DFT results

cubic Al1 Ru2 Zr1 (Fm-3m, no. 225) was studied in r²SCAN, where its orbital-resolved DOS at EF for Ru 4d (eV⁻¹ per Ru atom) equals 0.96, its orbital-resolved DOS at EF for Zr 4d (eV⁻¹ per Zr atom) equals 0.54 and its orbital-resolved DOS at EF for Al 3p (eV⁻¹ per Al atom) equals 0.37. Within r²SCAN, Y2IrCuC (P4/mmm) is found to have an orbital-resolved DOS at EF for Y 4d (eV⁻¹ per Y atom) of 0.35, an orbital-resolved DOS at EF for Ir 5d (eV⁻¹ per Ir atom) of 0.20, an orbital-resolved DOS at EF for Cu 3d (eV⁻¹ per Cu atom) of 0.054 and an orbital-resolved DOS at EF for C 2p (eV⁻¹ per C atom) of 0.067. Within r²SCAN, tetragonal Mn2 Pt9 Ti1 (P4/mmm, no. 123) is found to have an orbital-resolved DOS at EF for Ti 3d (eV⁻¹ per Ti atom) of 0.56, an orbital-resolved DOS at EF for Mn 3d (eV⁻¹ per Mn atom) of 0.24 and an orbital-resolved DOS at EF for Pt 5d (eV⁻¹ per Pt atom) of 0.81. Within r²SCAN, tetragonal Ag1 Al4 La2 Pd3 (P-4m2, no. 115) is found to have an orbital-resolved DOS at EF for La 5d (eV⁻¹ per La atom) of 1.12, an orbital-resolved DOS at EF for La 4f (eV⁻¹ per La atom) of 0.094, an orbital-resolved DOS at EF for Pd 4d (eV⁻¹ per Pd atom) of 0.23, an orbital-resolved DOS at EF for Ag 4d (eV⁻¹ per Ag atom) of 0.085 and an orbital-resolved DOS at EF for Al 3p (eV⁻¹ per Al atom) of 0.77. Within r²SCAN, orthorhombic Ca6 N2 Si5 (Pmmn, no. 59) is found to have an orbital-resolved DOS at EF for Ca 3d (eV⁻¹ per Ca atom) of 0.11, an orbital-resolved DOS at EF for Si 3p (eV⁻¹ per Si atom) of 0.14 and an orbital-resolved DOS at EF for N 2p (eV⁻¹ per N atom) of 0.047. Within r²SCAN, orthorhombic Ge1 N1 Zr3 (Cmcm, no. 63) is found to have an orbital-resolved DOS at EF for Zr 4d (eV⁻¹ per Zr atom) of 0.62, an orbital-resolved DOS at EF for Ge 4s (eV⁻¹ per Ge atom) of 0.010, an orbital-resolved DOS at EF for Ge 4p (eV⁻¹ per Ge atom) of 0.13 and an orbital-resolved DOS at EF for N 2p (eV⁻¹ per N atom) of 0.053. orthorhombic Al4 La3 Pd4 (Immm, no. 71) was studied in r²SCAN, where its orbital-resolved DOS at EF for La 5d (eV⁻¹ per La atom) equals 0.72, its orbital-resolved DOS at EF for La 4f (eV⁻¹ per La atom) equals 0.070, its orbital-resolved DOS at EF for Pd 4d (eV⁻¹ per Pd atom) equals 0.11 and its orbital-resolved DOS at EF for Al 3p (eV⁻¹ per Al atom) equals 0.35. Within r²SCAN, YMg3 (Pm-3m) is found to have an orbital-resolved DOS at EF for Y 4d (eV⁻¹ per Y atom) of 2.56. Within r²SCAN, MnRhAs2 (Pmc21) is found to have an orbital-resolved DOS at EF for Mn 3d (eV⁻¹ per Mn atom) of 0.46, an orbital-resolved DOS at EF for Rh 4d (eV⁻¹ per Rh atom) of 0.50, an orbital-resolved DOS at EF for As 4s (eV⁻¹ per As atom) of 0.044 and an orbital-resolved DOS at EF for As 4p (eV⁻¹ per As atom) of 0.26. trigonal Eu1 O8 Tc2 (P-3m1, no. 164) was studied in r²SCAN+rVV10, where its orbital-resolved DOS at EF for Eu 5d (eV⁻¹ per Eu atom) equals 0.024, its orbital-resolved DOS at EF for Eu 4f (eV⁻¹ per Eu atom) equals 1.94, its orbital-resolved DOS at EF for Tc 4d (eV⁻¹ per Tc atom) equals 0.080 and its orbital-resolved DOS at EF for O 2p (eV⁻¹ per O atom) equals 0.018. Within r²SCAN, IrGe2 (C2/m) is found to have an orbital-resolved DOS at EF for Ir 5d (eV⁻¹ per Ir atom) of 0.40, an orbital-resolved DOS at EF for Ge 4s (eV⁻¹ per Ge atom) of 0.042 and an orbital-resolved DOS at EF for Ge 4p (eV⁻¹ per Ge atom) of 0.22. cubic Mo1 Pt1 Ti2 (Fm-3m, no. 225) was studied in r²SCAN, where its orbital-resolved DOS at EF for Ti 3d (eV⁻¹ per Ti atom) equals 0.36, its orbital-resolved DOS at EF for Mo 4d (eV⁻¹ per Mo atom) equals 0.22 and its orbital-resolved DOS at EF for Pt 5d (eV⁻¹ per Pt atom) equals 0.20. Within r²SCAN+rVV10, tetragonal Ag4 Bi1 Sb3 Sr2 (P-4m2, no. 115) is found to have an orbital-resolved DOS at EF for Sr 4d (eV⁻¹ per Sr atom) of 0.14, an orbital-resolved DOS at EF for Ag 4d (eV⁻¹ per Ag atom) of 0.063, an orbital-resolved DOS at EF for Bi 6s (eV⁻¹ per Bi atom) of 0.034, an orbital-resolved DOS at EF for Bi 6p (eV⁻¹ per Bi atom) of 0.55, an orbital-resolved DOS at EF for Sb 5s (eV⁻¹ per Sb atom) of 0.032 and an orbital-resolved DOS at EF for Sb 5p (eV⁻¹ per Sb atom) of 0.37. Within r²SCAN+rVV10, tetragonal K8 Pb1 Te6 (I-42m, no. 121) is found to have an orbital-resolved DOS at EF for Pb 6s (eV⁻¹ per Pb atom) of 0.33, an orbital-resolved DOS at EF for Pb 6p (eV⁻¹ per Pb atom) of 0.015, an orbital-resolved DOS at EF for Te 5s (eV⁻¹ per Te atom) of 0.007 and an orbital-resolved DOS at EF for Te 5p (eV⁻¹ per Te atom) of 0.48. Within r²SCAN, Sc2Ga5Al (Pbam) is found to have an orbital-resolved DOS at EF for Sc 3d (eV⁻¹ per Sc atom) of 0.56, an orbital-resolved DOS at EF for Ga 4s (eV⁻¹ per Ga atom) of 0.11, an orbital-resolved DOS at EF for Ga 4p (eV⁻¹ per Ga atom) of 0.22 and an orbital-resolved DOS at EF for Al 3p (eV⁻¹ per Al atom) of 0.22. Ag3Au6Zn (P21/m) was studied in r²SCAN, where its orbital-resolved DOS at EF for Ag 4d (eV⁻¹ per Ag atom) equals 0.043, its orbital-resolved DOS at EF for Au 5d (eV⁻¹ per Au atom) equals 0.087 and its orbital-resolved DOS at EF for Zn 3d (eV⁻¹ per Zn atom) equals 0.005.